Computed values

## ordered Cs<sub>0.8</sub>K<sub>0.2</sub>H, (11-20) thin film, approximately 9 Å thick, indexed in the ordered unit cell, with Rb on the outermost Cs sites
HSEsol results
EA: 0.73 eV

## lanthanum bismuth sulfide La<sub>4</sub>Bi<sub>2</sub>S<sub>9</sub> in Pnma, #62, (201) surface, outermost layer LaS, subsurface S and La, from the bulk band edges
r2SCAN+rVV10 results
surface EA: 4.47 eV